Calculated properties

Ba2Zn2Si in C2/m / DFT (r2SCAN) / elastic stiffness constant C44: 21.4 GPa / elastic stiffness constant C55: 16.7 GPa / elastic stiffness constant C66: 15.7 GPa / elastic stiffness constant C15: -3.3 GPa / elastic stiffness constant C25: 3.2 GPa / elastic stiffness constant C35: -2.6 GPa
Ca₂YGa₈ in #71 / DFT (r2SCAN) / abs. cross section per particle volume (small sphere in water, 400–700 nm): 13 μm²/μm³ / abs. cross section per particle volume (small sphere in water, 700–1350 nm): 5.7 μm²/μm³
Ca3Ni4Si4 in I-43m / DFT (r2SCAN) / relative increase in electrical resistivity with temperature at room temperature: 0.39 % per K / electrical resistivity at 77 K: 4.4 μΩ cm / 300 K resistivity of a 8 nm line along the most conductive of the three axes: 49 μΩ cm / electronic mean free path λ at room temperature weighted by contribution to the current: 5.2 nm / Drude relaxation time at room temperature: 13 fs / electronic thermal conductivity LσT at room temperature (Wiedemann–Franz): 20 W/m-K
CuAlSnS4 in Imma, at 300 K / DFT (r2SCAN) / κ_ph: 6.3 W/m-K / lattice thermal conductivity without isotope scattering: 6.4 W/m-K / lattice thermal conductivity κ_L for 100 nm grains: 3.1 W/m-K / lattice heat diffusivity: 3.2 mm²/s / isochoric heat capacity Cv: 1.95 MJ/(m³ K) / specific-heat-weighted anharmonic phonon linewidth in percent of frequency: 2.4
PBr3 in Pnma / r2SCAN+rVV10 / E above hull: 0.0 meV per atom / cohesive energy of the solid: 2.39 eV per atom / crystal density: 3.56 g/cm³ [experiment: density 3.47 g/cm³ (from unit cell)]
Sn2SeS3 in Cm / HSE06 + SOC / thermoelectric power of the undoped crystal along its lowest-resistivity direction at 900 K: -217 μV K⁻¹ / thermopower S at 900 K (undoped, direction of second-highest electrical conductivity): -969 μV K⁻¹ / undoped Seebeck coefficient along the third-best conducting direction at 900 K: -433 μV K⁻¹
Ba₆P₃O in #36 / r2SCAN+rVV10 / plasma frequency ω_p: 0.81 eV / r.m.s. Fermi speed: 1.83 ×10⁵ m/s / interconnect figure of merit ρλ: 159 ×10⁻¹⁶ Ω m² / ħω_p,min: 0.72 eV / maximum plasma frequency: 0.89 eV / electrical resistivity times electron mean free path (ρ·λ) for transport along the best axis: 116 ×10⁻¹⁶ Ω m²
Rb₃O₄F in #139, (110) face, 11.4 Å film / hybrid DFT (HSE06) (remark: doubtful: it includes the strain energy of another functional's geometry) / specific surface energy: -0.06 J/m²
Hf₂SbS in #160 / MACE-MPA-0 (machine-learned potential) / single-crystal elastic constant C44: 79.47 GPa / ν_VRH: 0.313 / longitudinal wave velocity of the polycrystalline aggregate: 4.088 km s⁻¹ / v_t (polycrystal): 2.134 km s⁻¹ / Θ_D (elastic): 260.9 K
TbMn4Al8 in I4/mmm, (101) surface, ending in Al over Al and Mn2Al2 and, on the other side, ending in TbMn2Al2 over Al / DFT (r2SCAN) / average surface energy of the two slab faces: 1.64 J/m² / mean direction-averaged surface stress (tensile positive): 0.1 N/m
Ac₂PoO₂ in #139 / DFT (r2SCAN) / heat of formation: -3.19 eV per atom
MnAl₂ in #15 / DFT (r2SCAN) / heat of formation: -0.23 eV per atom